Calculated properties

| Crystal | Space group | Method | Energy of formation [eV per atom] | experiment |
|---|---|---|---|---|
| ZrTaO4 | C2/m | HSE | -3.08 | - |
| Mg3Si4O10(OH)2 | P-1 | r2SCAN+rVV10 | -2.84 | formation enthalpy -5897.4 kJ/mol (talc, 298 K, from the elements, adjusted for consistency with phase equilibria) |